- Mn3AlC (Pm-3m): r²SCAN theoretical electronic band gap 0.00 eV
- Ca4TiN4 (P-1): HSE06 theoretical electronic band gap 2.48 eV
- L12 ScAl3 (No. 221), keeping the ScGa3 lattice: optB88-vdW theoretical electronic band gap 0.00 eV
- Ba3Mg2Sb2Te2 (No. 166): HSE06 theoretical electronic band gap 1.60 eV
- C, sheet, bilayer, parallel stacking, C above a hollow site: HSE06 theoretical electronic band gap 0.00 eV
- LiScTe2 (P-3m1): HSE06 theoretical electronic band gap 1.24 eV
- FeAl3 (No. 136): r²SCAN theoretical electronic band gap 0.28 eV
- Sr2MgBr6 (No. 162): HSE06+D3 theoretical electronic band gap 5.23 eV
- Mg9Sc2O9N2 (I4/mmm): GW (G0W0@r2SCAN) theoretical electronic band gap 2.59 eV
- half-Heusler LiAlSi, +1% isotropic strain within the (110) plane: LDA theoretical electronic band gap 0.00 eV
- In3PAsSb (No. 44): PBEsol+D3(BJ) theoretical electronic band gap 0.00 eV
- smithsonite (ZnCO3) (No. 167): r²SCAN theoretical electronic band gap 4.41 eV
- Rb2BiInBr6 (No. 2): HSE06 theoretical electronic band gap 1.62 eV
- SiO2 (No. 36): HSE06 theoretical electronic band gap 7.70 eV [observed: SiO2 (amorphous): band gap = 9.3 eV (photoconductivity)]
- VO(PO4) (C2/m): r2SCAN+rVV10 theoretical electronic band gap 1.91 eV
- AgPbOBr (No. 129): HSE06 theoretical electronic band gap 1.62 eV